Q: What does r2SCAN meta-GGA give for NaGaO2 in R-3m?
A: The mean phonon frequency (Na) is 238 cm-1, the mean phonon frequency (Ga) is 233 cm-1 and the mean phonon frequency (O) is 446 cm-1.

Q: What does DFT-LDA give for a sheet of Zr3SSe5 in P31m (1 layer) (remark: doubtful)?
A: The surface ionization energy is 6.05 eV.

Q: What does HSE06 with spin–orbit coupling give for orthorhombic silicon monotelluride in Cmc2₁, orthorhombic?
A: The undoped Seebeck coefficient with scattering by density of states (600 K) is -728 μV/K and the undoped Seebeck coefficient with scattering by density of states (900 K) is -508 μV/K.

Q: What does r2SCAN meta-GGA give for Ca4O3 in R-3m?
A: The energy of formation is -2.67 eV per atom.

Task: estimate the GW (G₀W₀@r2SCAN) result for cubic BiIrSe in P2₁3, cubic.
Answer: calculated least direct gap 1.47 eV, quasiparticle weight at valence top 0.77, quasiparticle weight at conduction bottom 0.76 and calculated least direct gap with spin-orbit coupling 1.31 eV

Q: What does RPBE give for the (101) surface plane of L10 CuAu?
A: The adsorption energy of O by RPBE is 1.67 eV.

Q: What does r2SCAN with HSE06 band edges give for antisite S on the Si sublattice in hexagonal La₃AgSiS₇ in P6₃, hexagonal (in the growth regime where the defect forms most readily)?
A: The formation energy with Fermi level in mid gap is 1.98 eV.

Task: estimate the r2SCAN+U and HSE06 result for SrFeRuO6 in P312.
Answer: largest shear thickness coupling k2 0.1 %, largest clamped film e31f 0.23 C/m² and largest harvesting figure 0.25 GPa

Q: What does DFT (PBEsol) give for the (0001) surface plane of rhombohedral Nb₂W₅ in R-3m, rhombohedral (film thickness 19.3 Å)?
A: The surface energy is 3.74 J/m².

Q: What does DFT (PBEsol) give for rhombohedral In₃Ga₄P₃As₄ in R3m, rhombohedral?
A: The volume is 23.9 Å³ per atom.

Task: estimate the HSE06 hybrid DFT result for rhombohedral PbB₂HfO₆ in R-3, rhombohedral.
Answer: lowest optical phonon at the zone centre (negative if imaginary) 67.01 cm⁻¹

Task: estimate the r2SCAN meta-GGA result for Y8CN3S4 in R-3m.
Answer: interband ε2 (3 eV) 2.8 and interband ε2 (5 eV) 5.0

Task: estimate the DFT-LDA result for an isolated sheet of monoclinic TaCoTe₂ in P2₁/c, monoclinic (1-layer slab).
Answer: work function 4.56 eV

Task: estimate the r2SCAN+rVV10 with HSE06 band edges result for a S interstitial in orthorhombic HgCdS₂ in Pmn2₁, orthorhombic (in the growth regime where the defect forms most readily) (remark: further charges may be stable).
Answer: formation energy with Fermi level in mid gap 1.24 eV

Q: What does r2SCAN meta-GGA give for tetragonal CaNi₄Ga₈ in I4/mmm, tetragonal?
A: The quadrupole coupling size (Ni) is 10.5 MHz and the highest NQR line (Ni) is 5.29 MHz.

Task: estimate the r2SCAN meta-GGA result for orthorhombic Mg₄In₂Ga in Immm, orthorhombic.
Answer: volume 22.4 Å³ per atom